According to r2SCAN+rVV10, TaTe4 (P4/ncc) has a mean Bader atomic volume of tantalum of 15.1 Å³ and a mean Bader atomic volume of tellurium of 33.2 Å³.
At the r2SCAN+rVV10 level, monoclinic Pd5IrSe12 (C2/m, no. 12) shows a mean Bader atomic volume of palladium of 15.5 Å³, a mean Bader atomic volume of iridium of 17.4 Å³ and a mean Bader atomic volume of selenium of 23.4 Å³.
According to r2SCAN meta-GGA, monoclinic CaAg(CO3)2 (C2/c, no. 15) has a mean Bader atomic volume of silver of 16.8 Å³, a mean Bader atomic volume of calcium of 12.1 Å³, a mean Bader atomic volume of carbon of 3.2 Å³ and a mean Bader atomic volume of oxygen of 14.6 Å³.
According to r2SCAN meta-GGA, orthorhombic SrAuScS3 (Pnma, no. 62) has a mean Bader atomic volume of strontium of 18.4 Å³, a mean Bader atomic volume of gold of 20.6 Å³, a mean Bader atomic volume of scandium of 10.2 Å³ and a mean Bader atomic volume of sulfur of 27.0 Å³.